[SevenNet-l3i5 (machine-learned potential)] RuMoNb (space group P4/nmm, No. 129): elastic constant C44 = 49.77 GPa, Poisson's ratio (Hill average) = 0.412, longitudinal speed of sound in a polycrystal = 5.272 km/s, transverse speed of sound in a polycrystal = 2.044 km/s, elastic Debye temperature = 272.7 K
[r²SCAN] Al in place of Si at the interface of NiSi2(110) on Si(110), 0.8×10¹⁴ per cm² (remark: an idealized interface; this method failed its lab check): shift of the electron barrier (doped less clean) = -0.01 eV